Crystal; Space group; System; Functional; Remark; Specific surface energy [J/m²]
Nd3Cu3Bi4; I-43d; (310) surface; r²SCAN; may be polar; 0.96
La2BiN; P4/nmm; (101) surface, ending in Bi over La; r²SCAN+rVV10; -; 1.17
Ca5ZnO6; C2/m; (010) surface, 10.0 Å film; SevenNet-0 (machine-learned potential); -; 1.20
Cs2TeO4; Pnma; (012) surface; r²SCAN+rVV10; -; 0.35